GaBiTe2 in C2/m was studied in DFT (PBEsol), where its unit cell volume equals 237.5 Å³ and its number of formula units Z equals 2. Within r2SCAN meta-GGA, lanthanum zirconium oxide (La₂Zr₃O₉) in P1̄, triclinic is found to have a cell volume V (28 atoms) of 376.0 Å³. Within r2SCAN meta-GGA, strontium yttrium silver sulfide (SrYAgS₃) in C2/m, monoclinic is found to have a unit cell volume of 559.4 Å³ and a number of formula units Z of 4. VNi₃ intermetallic in Pmmn, orthorhombic was studied in PET-OMat-S (machine-learned potential), where its unit cell volume (Z = 2) equals 89.24 Å³. Na3PS4 in I-43m was studied in DFT (PBEsol), where its unit cell volume equals 331.0 Å³, its number of atoms in the cell equals 16 and its volume per atom equals 20.69 Å³. Within rigid-ion Morse (force field), MgGeO3 in C2/m is found to have a conventional cell volume of 221.6 Å³ and a number of atoms in the cell of 20. Within r2SCAN meta-GGA, Cd3SbBr3 in Pm-3m is found to have a conventional cell volume (Z = 1) of 199.5 Å³. cubic perovskite calcium titanium oxide was studied in MACE-MPA-0 (machine-learned potential), where its cell volume V (5 atoms) equals 58.80 Å³. Within PBE+D3(BJ), Hf2Sn2S3Te5 in Pm is found to have a unit cell volume of 340.1 Å³ and a number of atoms in the cell of 12. MoAs₂ (molybdenum diarsenide) in Cmc2₁, orthorhombic was studied in DFT (PBEsol), where its cell volume V (12 atoms) equals 200.4 Å³ and its volume per atom equals 16.70 Å³. titanium vanadium boride (Ti₂VB₂) in Immm, orthorhombic was studied in r2SCAN meta-GGA, where its unit cell volume equals 112.6 Å³, its number of atoms in the cell equals 10 and its volume per atom equals 11.26 Å³. Ta₃In intermetallic in P4/mmm, tetragonal was studied in r2SCAN meta-GGA, where its unit cell volume equals 74.80 Å³, its number of atoms in the cell equals 4 and its volume per atom equals 18.70 Å³.